* As₃GeV₁₂ (space group Fm3̄): PET-MAD-S 1.6 (machine-learned potential) unit cell volume 839.5 Å³, number of atoms in the cell 64
* CdSeSnTe (space group Pmm2): PET-MAD-S 1.6 (machine-learned potential) conventional cell volume 118.6 Å³, number of formula units Z 1
* AgCuO₆Ta₂ (space group R32): PBEsol conventional cell volume (hexagonal axes) 342.9 Å³, number of atoms in the cell 30
* AsIn₆O₈P (space group P23): PBEsol unit cell volume 280.8 Å³, number of formula units Z 1
* AuSn₂ (space group R3̄m): HSE06 (remark: doubtful) unit cell volume (hexagonal axes) 227.1 Å³, number of atoms in the cell 9
* Ga₆In₂SSe₇ (space group Cm): r2SCAN+D4 volume of the conventional unit cell (32 atoms) 823.1 Å³
* Heusler GaNi₂Zr (space group Fm3̄m): PBE cell volume 229.0 Å³, number of formula units Z 4
* NaP5 (space group Pnma): r2SCAN unit cell volume 506.2 Å³, number of atoms in the cell 24
* CaZn7O12 (space group Im-3): PBEsol volume of the conventional unit cell 409.6 Å³, number of atoms in the cell 40
* C₂TaV₃Zn₂ (space group P3m1): HISS cell volume (8 atoms) 98.48 Å³, volume per atom 12.31 Å³
* Zr2O3S (space group P4/nmm): r2SCAN unit cell volume (Z = 2) 148.6 Å³, volume per atom 12.38 Å³
* AlS (space group Pnnm): PET-OMat-S (machine-learned potential) unit-cell volume (Z = 4) 189.5 Å³